Calculated properties

compound, symmetry, theory, vibrational entropy at 50 K [J/(mol K)], vibrational entropy at 100 K [J/(mol K)], vibrational entropy at 200 K [J/(mol K)], vibrational entropy at 298 K [J/(mol K)], vibrational entropy at 600 K [J/(mol K)], vibrational entropy at 1000 K [J/(mol K)]
rhombohedral Ca3SeO6, "R-3, rhombohedral", r²SCAN, 6, 33, 105, 173, 322, 444
rhombohedral Ba2ZnSbO6, "R-3m, rhombohedral", r²SCAN, 27, 83, 183, 260, 417, 541
tetragonal HfTiSnO6, "P42nm, tetragonal", r²SCAN, 9.0, 36.9, 104.4, 164.7, 297.9, 407.7
trigonal CsV(SO4)2, "P-3, trigonal", r2SCAN+U, 29, 78, 164, 234, 395, 533